Computed values

| crystal | symmetry | functional | result |
|---|---|---|---|
| Au$_2$(O$_2$)F$_6$ | P-1 | r2SCAN+rVV10 | net magnetic moment 0.00 μB per formula unit |
| GaGeTe | R-3m | r2SCAN+rVV10 | total spin moment per formula unit 0.00 μB |
| KNb(BO$_3$)$_2$ | R-3 | r2SCAN+rVV10 | total magnetic moment 0.00 μB per formula unit |
| Cs$_2$CeUSe$_6$ | Fm-3m | r2SCAN+rVV10 | magnetic moment per formula unit 0.00 μB |